Calculated properties

monoclinic Ag2Zn3F8 (space group C2/m, no. 12), S-for-F substitution, Wyckoff position 4i (0.1, 0, 0.67), at the chemical potential limit that most favours the defect | r²SCAN with HSE06 band edges (remark: further charges may be stable) | ΔHf (EF = E_VBM + Eg/2) 1.63 eV
monoclinic RbZn4(BO3)3 (space group P2/c, no. 13), vacancy on the Zn sublattice, 4g position, fractional coordinates 0.49, 0.15, 0.12, growth environment where the defect forms most readily | r²SCAN with HSE06 band edges (remark: further charges may be stable) | ΔHf (EF = E_VBM + Eg/2) 2.13 eV
Ba(NO3)Cl (space group Pnma), interstitial O, in equilibrium with the phases into which the crystal would decompose | r²SCAN with HSE06 band edges (remark: further charges may be stable) | ΔHf (EF = E_VBM + Eg/2) 1.76 eV
BiSb7Te12 (space group C2/m), Te on Bi's site, in the growth that favours it most | r²SCAN+rVV10 with HSE06 band edges (remark: further charges may be stable) | ΔHf (EF = E_VBM + Eg/2) 0.57 eV
hexagonal lanthanum fluoroselenide (LaSeF) (space group P63/mmc, no. 194), Mg-for-La substitution, at the chemical potential limit most favorable to the defect | r²SCAN with HSE06 band edges (remark: further charges may be stable) | ΔHf (EF = E_VBM + Eg/2) 1.99 eV
orthorhombic BaZn2O3 (space group Immm, no. 71), N-for-O substitution, Wyckoff site 4j, x = 0.5, y = 0, z = 0.21, optimal growth conditions for forming the defect | r²SCAN with HSE06 band edges (remark: further charges may be stable) | ΔHf (EF = E_VBM + Eg/2) 2.21 eV
orthorhombic SbP5O14 (space group Pnma, no. 62), vacancy on the O sublattice, 8d site (0.12, 0.5, 0.68), growth conditions most favorable to the defect | r²SCAN with HSE06 band edges (remark: further charges may be stable) | ΔHf (EF = E_VBM + Eg/2) 1.25 eV
H-type lanthanum pyrosilicate, Al-for-Si substitution, Wyckoff position 2i (0.16, 0.19, 0.41), at the chemical potential limit that most favours the defect | r²SCAN with HSE06 band edges | ΔHf (EF = E_VBM + Eg/2) -0.32 eV
monoclinic C6H5Cu2N5 (space group P21/c, no. 14), S-for-N substitution, position 4e, fractional coordinates 0.29, 0.06, 0.78, with the crystal's decomposition phases as atomic reservoirs | r²SCAN+rVV10 with HSE06 band edges (remark: further charges may be stable) | ΔHf (EF = E_VBM + Eg/2) 2.37 eV
CuAu-type In0.5Ga0.5P, native P interstitial, at the chemical potential limit most favorable to the defect | r²SCAN with HSE06 band edges | ΔHf (EF = E_VBM + Eg/2) 2.69 eV
monoclinic Cu2ZnSiTe3S (space group Cm, no. 8), Te antisite on the S site, at the chemical potential limit most favorable to the defect | r²SCAN with HSE06 band edges | ΔHf (EF = E_VBM + Eg/2) -0.09 eV
orthorhombic Ba4RhSbO8 (space group Cmmm, no. 65), Sb antisite on the Rh site, at the chemical potential limit most favorable to the defect | r²SCAN with HSE06 band edges (remark: further charges may be stable) | ΔHf (EF = E_VBM + Eg/2) -0.46 eV
zinc-blende InAs (space group F-43m), Sn on As's site, in the growth that favours it most | r²SCAN+rVV10 with HSE06 band edges (remark: further charges may be stable) | ΔHf (EF = E_VBM + Eg/2) 0.97 eV
rhombohedral Te4O9 (space group R-3, no. 148), vacancy on the Te sublattice, Wyckoff position 18f (0.02, 0.28, 0.58), chemical potentials set by the host's decomposition products | r²SCAN+rVV10 with HSE06 band edges (remark: further charges may be stable) | ΔHf (EF = E_VBM + Eg/2) 5.19 eV
tetragonal silver tetraiodomercurate(II) (Ag2HgI4) (space group P-42m, no. 111), Sr-for-Ag substitution, chemical potentials set by the host's decomposition products | r²SCAN+rVV10 with HSE06 band edges | ΔHf (EF = E_VBM + Eg/2) 1.18 eV
paralstonite barium calcium carbonate, Cl-for-O substitution, 6g position, fractional coordinates 0.18, 0.65, 0.18, growth environment where the defect forms most readily | r²SCAN with HSE06 band edges | ΔHf (EF = E_VBM + Eg/2) 3.11 eV